Calculated properties

| crystal | space group | functional | volume of the unit cell [Å³] | number of atoms in the cell |
|---|---|---|---|---|
| ordered SnSe0.75S1.25 | Cm | PET-MAD-S 1.6+D3(BJ) (machine-learned potential) | 578.1 | 24 |